Computed values

[r2SCAN+rVV10] hexagonal Cs6PbSe4 in P63mc: mean Bader basin volume (Cs) = 39.3 Å³, mean Bader basin volume (Pb) = 29.8 Å³, mean Bader basin volume (Se) = 46.1 Å³
[r2SCAN+rVV10] orthorhombic Ga2Te2S in Imm2: mean Bader basin volume (Ga) = 16.4 Å³, mean Bader basin volume (Te) = 38.5 Å³, mean Bader basin volume (S) = 31.8 Å³
[r2SCAN+rVV10] RbTlAsS3 in C2/m: mean Bader basin volume (Rb) = 27.6 Å³, mean Bader basin volume (Tl) = 32.9 Å³, mean Bader basin volume (As) = 15.7 Å³, mean Bader basin volume (S) = 33.0 Å³
[r2SCAN+rVV10] monoclinic Ca2LaInTe4 in P2/m: mean Bader basin volume (Ca) = 15.2 Å³, mean Bader basin volume (La) = 24.1 Å³, mean Bader basin volume (In) = 27.7 Å³, mean Bader basin volume (Te) = 47.3 Å³
[r2SCAN meta-GGA] tetragonal Sr2Au3In4Sn in P-4m2: mean Bader basin volume (Sr) = 20.9 Å³, mean Bader basin volume (Au) = 30.5 Å³, mean Bader basin volume (In) = 23.9 Å³, mean Bader basin volume (Sn) = 28.4 Å³
[r2SCAN meta-GGA] monoclinic YbReN3 in C2/c: mean Bader basin volume (Yb) = 14.1 Å³, mean Bader basin volume (Re) = 13.1 Å³, mean Bader basin volume (N) = 15.7 Å³
[r2SCAN meta-GGA] tetragonal Nb2IrPd in P4/mmm: mean Bader basin volume (Nb) = 13.6 Å³, mean Bader basin volume (Ir) = 18.6 Å³, mean Bader basin volume (Pd) = 18.3 Å³
[r2SCAN meta-GGA] tetragonal NiPt15Zn4 in P4/mmm: mean Bader basin volume (Ni) = 9.9 Å³, mean Bader basin volume (Pt) = 16.3 Å³, mean Bader basin volume (Zn) = 9.7 Å³